Calculated properties

RbCuCdO2 (P2/c) by DFT (r2SCAN) -> quadrupole coupling size (O) 1.26 MHz, highest NQR line (O) 0.334 MHz
Sc2ZrRh3Ge3 (Amm2) by DFT (r2SCAN) -> quadrupole coupling size (Zr) 4.37 MHz, highest NQR line (Zr) 1.31 MHz
K4Na2BiSb (P-6m2) by r2SCAN+rVV10 -> quadrupole coupling size (Sb) 0.153 MHz, highest NQR line (Sb) 0.046 MHz
LiPd2In (I4/mmm) by DFT (r2SCAN) -> quadrupole coupling size (Pd) 89.7 MHz, highest NQR line (Pd) 26.9 MHz, field gradient Vzz (In) -5.69 ×10²¹ V/m², field gradient's asymmetry (In) 0.00, quadrupole coupling size (In) 106 MHz, highest NQR line (In) 17.7 MHz
Cs2Bi2US6 (C2/m) by r2SCAN+rVV10 -> quadrupole coupling size (Bi) 42.2 MHz, highest NQR line (Bi) 6.73 MHz
Ba2HfP2N6 (R-3m) by DFT (r2SCAN) -> quadrupole coupling size (Hf) 247 MHz, highest NQR line (Hf) 52.9 MHz, field gradient Vzz (P) 10.0 ×10²¹ V/m², field gradient's asymmetry (P) 0.00, field gradient Vzz (N) -4.04 ×10²¹ V/m², field gradient's asymmetry (N) 0.25
CsCaH2F (P4/mmm) by DFT (r2SCAN) -> quadrupole coupling size (Ca) 1.64 MHz, highest NQR line (Ca) 0.352 MHz, field gradient Vzz (H) 0.36 ×10²¹ V/m², field gradient's asymmetry (H) 0.02, quadrupole coupling size (H) 0.025 MHz, highest NQR line (H) 0.019 MHz
CaPd4Al8 (I4/mmm) by DFT (r2SCAN) -> quadrupole coupling size (Pd) 86.1 MHz, highest NQR line (Pd) 25.6 MHz
C40H28MnN2O6 (P-1) by r2SCAN+rVV10 -> quadrupole coupling size (Mn) 45.9 MHz, highest NQR line (Mn) 13.6 MHz
VMnCo2 (P4/mmm) by DFT (r2SCAN) -> quadrupole coupling size (Mn) 17.4 MHz, highest NQR line (Mn) 5.21 MHz, field gradient Vzz (Co) 5.53 ×10²¹ V/m², field gradient's asymmetry (Co) 0.49, quadrupole coupling size (Co) 56.1 MHz, highest NQR line (Co) 11.7 MHz
CuMg(SeO3)2 (C2/m) by r2SCAN+U -> quadrupole coupling size (Mg) 7.13 MHz, highest NQR line (Mg) 1.99 MHz, field gradient Vzz (Se) -34.5 ×10²¹ V/m², field gradient's asymmetry (Se) 0.19
Ca3VI8 (R-3m) by r2SCAN+U+rVV10 -> quadrupole coupling size (V) 0.296 MHz, highest NQR line (V) 0.064 MHz
Mg2HfPd3 (Cmmm) by DFT (r2SCAN) -> quadrupole coupling size (Hf) 445 MHz, highest NQR line (Hf) 94.9 MHz
Nb4CoNi (I422) by DFT (r2SCAN) -> quadrupole coupling size (Co) 16.0 MHz, highest NQR line (Co) 3.43 MHz, field gradient Vzz (Ni) 1.46 ×10²¹ V/m², field gradient's asymmetry (Ni) 0.00, quadrupole coupling size (Ni) 5.73 MHz, highest NQR line (Ni) 2.86 MHz
KBa2ReO6 (P21/c) by DFT (r2SCAN) -> quadrupole coupling size (Ba) 40.2 MHz, highest NQR line (Ba) 20.1 MHz, field gradient Vzz (Re) -1.59 ×10²¹ V/m², field gradient's asymmetry (Re) 0.80, quadrupole coupling size (Re) 74.8 MHz, highest NQR line (Re) 20.4 MHz
LiCe2In3 (P63/mmc) by DFT (r2SCAN) -> quadrupole coupling size (In) 227 MHz, highest NQR line (In) 37.1 MHz